Calculated properties

When AlGaPdRu [F-43m, No. 216] is calculated with HSE06, the cell volume V (Z = 4) is 217.7 Å³.
When Rb4Au4Se2TeS [Imm2] is calculated with PBEsol, the cell volume is 782.1 Å³ and the number of formula units Z is 2.
We ran PBEsol on MoWTa2 [Fm-3m, No. 225] and found that its unit-cell volume is 262.7 Å³ and its number of formula units Z is 4.
When ordered In0.8Ga0.2As [I-4, No. 82] is calculated with PET-OMat-S (machine-learned potential), the unit cell volume is 567.7 Å³ and the number of atoms in the cell is 20.
When Au2SrBa4S2O6 [C2/m, No. 12] is calculated with MACE-MPA-0 (machine-learned potential), the conventional cell volume (30 atoms) is 643.9 Å³.
We ran r2SCAN on SnZn4KAs2 [R-3m, No. 166] and found that its unit cell volume (hexagonal axes) is 547.9 Å³ and its number of formula units Z is 3.
We ran PBEsol on FeAsTe [P2_1/c, No. 14] and found that its volume of the unit cell is 208.7 Å³, its number of atoms in the cell is 12 and its volume per atom is 17.40 Å³.
When Pb2Ni2ZrSc [P2_1/m, No. 11] is calculated with r2SCAN, the unit cell volume is 225.7 Å³, the number of formula units Z is 2 and the volume per atom is 18.81 Å³.
We ran r2SCAN on Er3SmS6 [P2_1/m, No. 11] and found that its unit-cell volume (20 atoms) is 458.4 Å³.
We ran PET-OMat-S (machine-learned potential) on Ni2MnZr [Amm2, No. 38] and found that its cell volume is 117.4 Å³ and its number of formula units Z is 2.
When Sn2Au3AgPd6 [Cm, No. 8] is calculated with LDA, the conventional cell volume is 378.7 Å³, the number of atoms in the cell is 24 and the volume per atom is 15.78 Å³.
We ran PBEsol on Ga2La4N5 [C2/m, No. 12] and found that its unit cell volume (Z = 2) is 377.6 Å³.